With DFT-PBEsol, we obtain for RbMgSb in P4/nmm a unit cell volume (Z = 2) of 199.2 Å³.
With PBE+D3(BJ), we obtain for Mo₃NbS₈ in Imm2 a cell volume (Z = 2) of 421.1 Å³.
Calculations on NiB in Cmcm with HSE06+D3 yield a unit cell volume of 60.64 Å³ and a number of atoms in the cell of 8.
With DFT-r2SCAN, we obtain for F₆HPd in C2/m a unit cell volume of 200.5 Å³ and a number of formula units Z of 2.